Simulation summary

InP/Zn0.1875Cd0.3125Mg0.5Se on InP(110)
functional: HSE06 + spin-orbit coupling
valence-band offset (InP minus Zn0.1875Cd0.3125Mg0.5Se): 0.843 eV
calculated bandgap of InP: 1.384 eV
calculated bandgap of Zn0.1875Cd0.3125Mg0.5Se: 2.511 eV